Calculated properties

According to r2SCAN, ytterbium ruthenate pyrochlore has an interband contribution to ε2 at 3 eV of 3.8 and an interband contribution to ε2 at 5 eV of 4.1.
According to r2SCAN, SrNi4P2 (Cmmm) has a Sr 4d projected DOS at the Fermi level (states/eV per Sr atom) of 0.30, a Ni 3d projected DOS at the Fermi level (states/eV per Ni atom) of 0.96 and a P 3p projected DOS at the Fermi level (states/eV per P atom) of 0.53.
According to r2SCAN+rVV10, R-3c TeO3(01-12) on P3221 SiO2(10-10) has a shortest nearest-neighbor distance across the interface of 1.63 Å.
According to r2SCAN, Fr₂KIBr₂ (#12) has a me* of 0.35 m_e.
According to r2SCAN, AgCu₂InSe₄ (#121) has a minimum optical phonon frequency ω_min at the Γ point (imaginary modes negative) of 52.15 cm-1.
At the PBEsol level, B19 TiAu (Pmma) (-1% biaxial strain in the (100) plane) shows a minimum optical phonon frequency ω_min at the Γ point (imaginary modes negative) of 78.41 cm-1.
At the r2SCAN+rVV10 level, C₈H₁₇N₃O₄ (#4) shows an electron DOS effective mass of 6.7 m_e, a CB effective density of states at 300 K of 4.4e+20 cm^-3, an energy separation between the two lowest conduction bands of 0.05 eV, an effective mass of holes of 4.9 m_e, a hole DOS mass mdh of 4.1 m_e and a VB effective density of states at 300 K of 2.1e+20 cm^-3.
At the r2SCAN level, copper(II) tantalate (CuTa₂O₆) (#2) (for T = 600 K) shows a median speed of the phonons responsible for heat conduction along the hardest heat-flow direction of 1.5 km/s and a median lifetime of phonons carrying heat along the worst-conducting direction of 4.2 ps.
According to r2SCAN+rVV10, C10H10BrNS (P-1) has a C24 of 1.8 GPa, a C25 of -0.5 GPa, a C26 of 3.3 GPa, a C34 of 0.7 GPa, a C35 of 0.3 GPa and a C36 of 0.5 GPa.
At the r2SCAN level, CoRuAl₂ (#123) shows a ρλ product along the least favorable axis of 14.8 ×10⁻¹⁶ Ω m².
According to r2SCAN+U and HSE06, BaCr(PO₄)₂ (#147) has a highest polar LO phonon frequency of 1152 cm-1.
According to r2SCAN+rVV10, SbAs3Se6 (P-1) has an enthalpy of formation of -0.2 eV per atom.
According to r2SCAN with HSE06 band edges, Tb on Na's site in NaSn2(PO4)3 (R-3c) (in the growth that favours it most) (remark: further charges may be stable) has an E_f(q = +2, EF = E_VBM) of -3.89 eV, an E_f(q = +1, EF = E_VBM) of -0.41 eV and an E_f(q = 0, EF = E_VBM) of 2.27 eV.
According to r2SCAN, Li₂Ac₃Tl₄ (#12) has a N(EF) of 0.45 per eV per atom.
At the r2SCAN level, MgZr₂Ni₉ (#123) shows a magnitude of CQ(Zr) of 1.33 MHz and a highest NQR transition frequency for Zr of 0.399 MHz.
According to rVV10, GaIBr (#12) has a bulk modulus K of 14 GPa.